Compound & Symmetry & measured & Theory & Result \\
\hline
barium platinum germanide (BaPtGe3) & I4mm & - & r²SCAN & density 8.44 g/cm³; energy above competing phases -63 meV/atom; cohesive energy 4.55 eV/atom; states at Fermi level 0.31 per eV per atom \\
beta-WP2 & - & density 9.17 g/cm³ (MoP2 type) & r²SCAN & density 9.20 g/cm³; cohesive energy 5.32 eV/atom; states at Fermi level 0.18 per eV per atom \\